formula  symmetry  theory  result
Y2ZrInN  P4/mmm  r2SCAN meta-GGA  Vzz at the Y nucleus -11.5 ×10²¹ V/m²; EFG asymmetry parameter η at the Y site 0.33; Vzz at the Zr nucleus -22.2 ×10²¹ V/m²; EFG asymmetry parameter η at the Zr site 0.00; unsigned quadrupole coupling constant (QCC) of Zr 94.7 MHz; maximum zirconium nuclear quadrupole resonance (NQR) frequency 28.4 MHz
C14H10N2O  P-1  r2SCAN+rVV10  Vzz at the O nucleus -12.8 ×10²¹ V/m²; EFG asymmetry parameter η at the O site 0.71; unsigned quadrupole coupling constant (QCC) of O 7.95 MHz; maximum oxygen nuclear quadrupole resonance (NQR) frequency 2.21 MHz
LaCu2Zn2 intermetallic  I4/mmm  r2SCAN meta-GGA  Vzz at the La nucleus 3.84 ×10²¹ V/m²; EFG asymmetry parameter η at the La site 0.00; unsigned quadrupole coupling constant (QCC) of La 19.1 MHz; maximum lanthanum nuclear quadrupole resonance (NQR) frequency 4.10 MHz; Vzz at the Cu nucleus -2.83 ×10²¹ V/m²; EFG asymmetry parameter η at the Cu site 0.00
Pt3Cu3Al2  Pmmm  r2SCAN meta-GGA  Vzz at the Al nucleus 0.81 ×10²¹ V/m²; EFG asymmetry parameter η at the Al site 0.12; unsigned quadrupole coupling constant (QCC) of Al 2.88 MHz; maximum aluminum nuclear quadrupole resonance (NQR) frequency 0.862 MHz
trigonal K3NaCr2O8  -  r2SCAN meta-GGA  Vzz at the Na nucleus -0.61 ×10²¹ V/m²; EFG asymmetry parameter η at the Na site 0.00; unsigned quadrupole coupling constant (QCC) of Na 1.53 MHz; maximum sodium nuclear quadrupole resonance (NQR) frequency 0.765 MHz; Vzz at the Cr nucleus -1.68 ×10²¹ V/m²; EFG asymmetry parameter η at the Cr site 0.00
Au2ZnGa intermetallic  P4/mmm  r2SCAN meta-GGA  Vzz at the Zn nucleus -0.03 ×10²¹ V/m²; Vzz at the Ga nucleus -3.10 ×10²¹ V/m²; EFG asymmetry parameter η at the Ga site 0.00; unsigned quadrupole coupling constant (QCC) of Ga 12.8 MHz; maximum gallium nuclear quadrupole resonance (NQR) frequency 6.42 MHz
lithium calcium plutonium fluoride (LiCaPuF8)  C2  r2SCAN+U  Vzz at the Li nucleus -0.055 ×10²¹ V/m²; EFG asymmetry parameter η at the Li site 0.70; unsigned quadrupole coupling constant (QCC) of Li 0.053 MHz; maximum lithium nuclear quadrupole resonance (NQR) frequency 0.029 MHz; Vzz at the Ca nucleus 1.75 ×10²¹ V/m²; EFG asymmetry parameter η at the Ca site 0.08
cesium lithium platinum chloride (CsLiPtCl6)  P312  r2SCAN+rVV10  Vzz at the Cs nucleus -8.93 ×10²¹ V/m²; EFG asymmetry parameter η at the Cs site 0.00; unsigned quadrupole coupling constant (QCC) of Cs 0.740 MHz; maximum cesium nuclear quadrupole resonance (NQR) frequency 0.159 MHz; Vzz at the Li nucleus 0.026 ×10²¹ V/m²; EFG asymmetry parameter η at the Li site 0.00
VRhAl2 intermetallic  P4/mmm  r2SCAN meta-GGA  Vzz at the V nucleus 2.12 ×10²¹ V/m²; EFG asymmetry parameter η at the V site 0.00; unsigned quadrupole coupling constant (QCC) of V 2.67 MHz; maximum vanadium nuclear quadrupole resonance (NQR) frequency 0.572 MHz; Vzz at the Rh nucleus 3.39 ×10²¹ V/m²; EFG asymmetry parameter η at the Rh site 0.00
TlGeSbSe3  P21/m  r2SCAN+rVV10  Vzz at the Tl nucleus -9.99 ×10²¹ V/m²; EFG asymmetry parameter η at the Tl site 0.81; Vzz at the Ge nucleus -6.47 ×10²¹ V/m²; EFG asymmetry parameter η at the Ge site 0.26; unsigned quadrupole coupling constant (QCC) of Ge 30.6 MHz; maximum germanium nuclear quadrupole resonance (NQR) frequency 5.08 MHz
TiRuIrPt intermetallic  Pmmm  r2SCAN meta-GGA  Vzz at the Ti nucleus -0.57 ×10²¹ V/m²; EFG asymmetry parameter η at the Ti site 0.06; unsigned quadrupole coupling constant (QCC) of Ti 3.42 MHz; maximum titanium nuclear quadrupole resonance (NQR) frequency 0.732 MHz
lithium barium magnesium germanide (Li2BaMg2Ge2)  R-3m  r2SCAN meta-GGA  Vzz at the Ge nucleus 2.73 ×10²¹ V/m²; EFG asymmetry parameter η at the Ge site 0.00; unsigned quadrupole coupling constant (QCC) of Ge 12.9 MHz; maximum germanium nuclear quadrupole resonance (NQR) frequency 2.16 MHz
FrCu2IBr2  P21/m  r2SCAN+rVV10  Vzz at the I nucleus -21.5 ×10²¹ V/m²; EFG asymmetry parameter η at the I site 0.67; unsigned quadrupole coupling constant (QCC) of I 358 MHz; maximum iodine nuclear quadrupole resonance (NQR) frequency 100 MHz
KZrS2F  P21/m  r2SCAN meta-GGA  Vzz at the K nucleus -0.81 ×10²¹ V/m²; EFG asymmetry parameter η at the K site 0.81; unsigned quadrupole coupling constant (QCC) of K 1.18 MHz; maximum potassium nuclear quadrupole resonance (NQR) frequency 0.653 MHz; Vzz at the Zr nucleus -4.62 ×10²¹ V/m²; EFG asymmetry parameter η at the Zr site 0.22
FeGa2TeO8  Cmmm  r2SCAN+U  Vzz at the Te nucleus 1.53 ×10²¹ V/m²; EFG asymmetry parameter η at the Te site 0.36
vanadium gold germanide (V12Au3Ge)  Pmmm  r2SCAN meta-GGA  Vzz at the Ge nucleus 1.86 ×10²¹ V/m²; EFG asymmetry parameter η at the Ge site 0.99; unsigned quadrupole coupling constant (QCC) of Ge 8.81 MHz; maximum germanium nuclear quadrupole resonance (NQR) frequency 1.35 MHz
TaNi2Ru  P4/mmm  r2SCAN meta-GGA  Vzz at the Ta nucleus 2.84 ×10²¹ V/m²; EFG asymmetry parameter η at the Ta site 0.00; unsigned quadrupole coupling constant (QCC) of Ta 218 MHz; maximum tantalum nuclear quadrupole resonance (NQR) frequency 46.7 MHz; Vzz at the Ni nucleus 2.46 ×10²¹ V/m²; EFG asymmetry parameter η at the Ni site 0.10
C6H12ClNO3  P21  r2SCAN+rVV10  Vzz at the N nucleus 2.67 ×10²¹ V/m²; EFG asymmetry parameter η at the N site 0.12; unsigned quadrupole coupling constant (QCC) of N 1.32 MHz; maximum nitrogen nuclear quadrupole resonance (NQR) frequency 1.03 MHz; Vzz at the Cl nucleus -2.65 ×10²¹ V/m²; EFG asymmetry parameter η at the Cl site 0.82
Sr3Mg4Si4  Immm  r2SCAN meta-GGA  Vzz at the Mg nucleus -0.51 ×10²¹ V/m²; EFG asymmetry parameter η at the Mg site 0.81; unsigned quadrupole coupling constant (QCC) of Mg 2.44 MHz; maximum magnesium nuclear quadrupole resonance (NQR) frequency 0.666 MHz
titanium tin nitride (Ti6Sn2N)  P-3m1  r2SCAN meta-GGA  Vzz at the Ti nucleus -4.37 ×10²¹ V/m²; EFG asymmetry parameter η at the Ti site 0.92; unsigned quadrupole coupling constant (QCC) of Ti 26.1 MHz; maximum titanium nuclear quadrupole resonance (NQR) frequency 5.09 MHz; Vzz at the Sn nucleus 0.72 ×10²¹ V/m²; EFG asymmetry parameter η at the Sn site 0.00
C6H3ClN3S2Se2  P212121  r2SCAN+rVV10  Vzz at the Cl nucleus 35.2 ×10²¹ V/m²; EFG asymmetry parameter η at the Cl site 0.10; unsigned quadrupole coupling constant (QCC) of Cl 69.6 MHz; maximum chlorine nuclear quadrupole resonance (NQR) frequency 34.8 MHz
Ca2N2At  C2/c  r2SCAN meta-GGA  Vzz at the Ca nucleus 2.19 ×10²¹ V/m²; EFG asymmetry parameter η at the Ca site 0.94; unsigned quadrupole coupling constant (QCC) of Ca 2.16 MHz; maximum calcium nuclear quadrupole resonance (NQR) frequency 0.420 MHz; Vzz at the N nucleus -6.92 ×10²¹ V/m²; EFG asymmetry parameter η at the N site 0.09
Y2Pd4InSn  P-3m1  r2SCAN meta-GGA  Vzz at the Y nucleus -4.17 ×10²¹ V/m²; EFG asymmetry parameter η at the Y site 0.00; Vzz at the In nucleus 18.5 ×10²¹ V/m²; EFG asymmetry parameter η at the In site 0.00; unsigned quadrupole coupling constant (QCC) of In 345 MHz; maximum indium nuclear quadrupole resonance (NQR) frequency 57.5 MHz
copper iron rhodium oxide (CuFeRhO4)  P4122  r2SCAN+U  Vzz at the Cu nucleus -18.2 ×10²¹ V/m²; EFG asymmetry parameter η at the Cu site 0.03; unsigned quadrupole coupling constant (QCC) of Cu 96.9 MHz; maximum copper nuclear quadrupole resonance (NQR) frequency 48.5 MHz; Vzz at the Fe nucleus 2.20 ×10²¹ V/m²; EFG asymmetry parameter η at the Fe site 0.71